Computed values

PET-OMat-S+D3(BJ) (machine-learned potential) gives Pd3V2S8 (P-3m1) a volume of 20.8 Å³ per atom. r²SCAN gives a (001) slab of Rh2InP (Pmmn) a work function of 3.78 eV. r2SCAN+U predicts that K2CoO3 (Cmcm) has a formation energy of -1.39 eV per atom. r2SCAN+U gives Rb2GeVF6 (Fm-3m) a magnetisation of 0.22 T. r2SCAN+U predicts that Fr2RbCoF6 (Immm) has a sizes of spin moments (with spin-orbit coupling, Co) of 3.16 μB. r²SCAN gives CoIrGe4 (P4/mmm) a width of hyperbolic range of 0.00 eV and a mean interband ε2 from 800 to 2500 nm of 41. PET-OMAD-S+D3(BJ) (machine-learned potential) predicts that Cs2HI (P4/mbm) (ε_biax = -0.5% in the (001) plane) has a volume of 37.0 Å³ per atom. PBEsol+D3 gives LiCa2SbO (P4/mmm) a lowest optical phonon at the zone centre (negative if imaginary) of 125.5 cm⁻¹.